First-principles data

rhombohedral NaHoS2 [R-3m, no. 166], temperature: 300 K by r2SCAN => cubic-to-harmonic force ratio in percent at classical thermal displacements 20, percent 4-phonon contribution to τ⁻¹ of heat-carrying phonons 10, Wigner coherence term as a percentage of total κL 2
tetragonal BaMgPF [P4/nmm, no. 129], temperature: 600 K by r2SCAN => cubic-to-harmonic force ratio in percent at classical thermal displacements 27, percent 4-phonon contribution to τ⁻¹ of heat-carrying phonons 13, Wigner coherence term as a percentage of total κL 6
trigonal BiZrTaO6 [P-31c, no. 163], temperature: 300 K by r2SCAN => cubic-to-harmonic force ratio in percent at classical thermal displacements 14, percent 4-phonon contribution to τ⁻¹ of heat-carrying phonons 21, Wigner coherence term as a percentage of total κL 40
rhombohedral BiScSe3 [R3m, no. 160], temperature: 300 K by r²SCAN+rVV10 => cubic-to-harmonic force ratio in percent at classical thermal displacements 19, percent 4-phonon contribution to τ⁻¹ of heat-carrying phonons 6, Wigner coherence term as a percentage of total κL 2